Computed values

According to SevenNet-l3i5 (machine-learned potential), Al3 Ga1 Hg1 Sb4 Te1 [Pm] has a volume of the unit cell of 625.4 Å³ and a number of atoms in the cell of 20.

According to DFT-r2SCAN, Al2 Ga1 N6 Sc2 Y1 [C2] has a volume of the unit cell of 256.7 Å³ and a number of atoms in the cell of 24.

At the DFT (LDA) level, platinum monogermanide (PtGe) [P6_3/mmc] shows a conventional cell volume (4 atoms) of 66.20 Å³ and a volume per atom of 16.55 Å³.

At the DFT-PBEsol level, Ag1 Ba1 In6 [P4/mmm] shows a unit cell volume (Z = 1) of 215.6 Å³.

At the PBEsol+D3(BJ) level, Cd3ZnSe4 [P-43m] shows a unit cell volume of 206.8 Å³ and a number of formula units Z of 1.

According to DFT-r2SCAN, Co2 Pd3 [R-3m] has a unit cell volume (hexagonal axes, Z = 3) of 202.3 Å³.

At the DFT-r2SCAN level, Se1 Sr4 Te3 [Cmmm] shows a cell volume of 576.6 Å³ and a number of formula units Z of 2.

According to DFT-r2SCAN, La1 Li3 N2 [Ia-3] has a cell volume V (Z = 16) of 1268 Å³ and a volume per atom of 13.21 Å³.

At the DFT-r2SCAN level, NaNbTeS [R3m] shows a unit cell volume (hexagonal axes) of 256.3 Å³, a number of atoms in the cell of 12 and a volume per atom of 21.36 Å³.

According to BEEF-vdW, Cd1 Mg1 Te5 Zn3 [R3m] has a cell volume V (hexagonal axes) of 976.6 Å³ and a number of formula units Z of 3.

According to DFT-PBEsol, BaRa3Te4 [Pm-3m] has a unit cell volume (8 atoms) of 357.4 Å³.

At the r2SCAN+rVV10 level, In1 La4 S9 Sb1 [P4_12_12] shows a unit cell volume of 2993 Å³ and a number of formula units Z of 8.